{"formula": "BaTl2Ga2", "sg": "I4/mmm", "xc": "PBEsol with the coupling to phonons", "electronic specific heat coefficient γ [mJ/(mol K²)]": 4.48}
{"formula": "LaRu2Ga2H", "sg": "P4/mmm", "xc": "PBEsol with the coupling to phonons", "electronic specific heat coefficient γ [mJ/(mol K²)]": 20.15}
{"formula": "SrCuSi", "sg": "P-6m2", "xc": "PBEsol with the coupling to phonons", "electronic specific heat coefficient γ [mJ/(mol K²)]": 5.25}
{"formula": "NbSiAs", "sg": "P4/nmm", "xc": "PBEsol with the coupling to phonons", "electronic specific heat coefficient γ [mJ/(mol K²)]": 1.49}
{"formula": "Ca2SnGe2", "sg": "P4/mbm", "xc": "PBEsol with the coupling to phonons", "electronic specific heat coefficient γ [mJ/(mol K²)]": 6.81}
{"formula": "Li4Sr3Ge2Sb2", "sg": "Immm", "xc": "PBEsol with the coupling to phonons", "electronic specific heat coefficient γ [mJ/(mol K²)]": 10.10}
{"formula": "L12 AgAu3", "xc": "PBEsol with the coupling to phonons", "electronic specific heat coefficient γ [mJ/(mol K²)]": 3.07}
{"formula": "L12 hafnium trialuminide", "xc": "PBEsol with the coupling to phonons", "electronic specific heat coefficient γ [mJ/(mol K²)]": 5.29}
{"formula": "YPtP", "sg": "P-6m2", "xc": "PBEsol with the coupling to phonons", "electronic specific heat coefficient γ [mJ/(mol K²)]": 4.05}
{"formula": "NbBi4", "sg": "P4/mcc", "xc": "PBEsol with the coupling to phonons", "electronic specific heat coefficient γ [mJ/(mol K²)]": 7.79}
{"formula": "ReTc3", "sg": "Pm-3m", "xc": "PBEsol with the coupling to phonons", "electronic specific heat coefficient γ [mJ/(mol K²)]": 22.00}
{"formula": "La3SnC", "sg": "Pm-3m", "xc": "PBEsol with the coupling to phonons", "electronic specific heat coefficient γ [mJ/(mol K²)]": 10.75}
{"formula": "Ba3Sr", "sg": "Pm-3m", "xc": "PBEsol with the coupling to phonons", "electronic specific heat coefficient γ [mJ/(mol K²)]": 30.79}
{"formula": "NaCu4S4", "sg": "P-3m1", "xc": "PBEsol with the coupling to phonons", "electronic specific heat coefficient γ [mJ/(mol K²)]": 6.46}
{"formula": "HfTcSb", "sg": "I4/mmm", "xc": "PBEsol with the coupling to phonons", "electronic specific heat coefficient γ [mJ/(mol K²)]": 5.43}
{"formula": "Nb3N4", "sg": "P-6m2", "xc": "PBEsol with the coupling to phonons", "electronic specific heat coefficient γ [mJ/(mol K²)]": 12.69}
{"formula": "HfNbCN", "sg": "P4/mmm", "xc": "PBEsol with the coupling to phonons", "electronic specific heat coefficient γ [mJ/(mol K²)]": 5.79}
{"formula": "Sc2PbC", "sg": "P63/mmc", "xc": "PBEsol with the coupling to phonons", "electronic specific heat coefficient γ [mJ/(mol K²)]": 6.91}
{"formula": "Lu2TaMoC4", "sg": "R-3m", "xc": "PBEsol with the coupling to phonons", "electronic specific heat coefficient γ [mJ/(mol K²)]": 15.51}
{"formula": "ScMg2Zr2", "sg": "I4/mmm", "xc": "PBEsol with the coupling to phonons", "electronic specific heat coefficient γ [mJ/(mol K²)]": 18.60}
{"formula": "RuSn2", "sg": "I4/mcm", "xc": "PBEsol with the coupling to phonons", "electronic specific heat coefficient γ [mJ/(mol K²)]": 6.55}
{"formula": "KNa3Ra2", "sg": "P63/mmc", "xc": "PBEsol with the coupling to phonons", "electronic specific heat coefficient γ [mJ/(mol K²)]": 15.25}
{"formula": "ZrOsSb", "sg": "F-43m", "xc": "PBEsol with the coupling to phonons", "electronic specific heat coefficient γ [mJ/(mol K²)]": 16.49}
{"formula": "LiZrRuSn", "sg": "F-43m", "xc": "PBEsol with the coupling to phonons", "electronic specific heat coefficient γ [mJ/(mol K²)]": 22.79}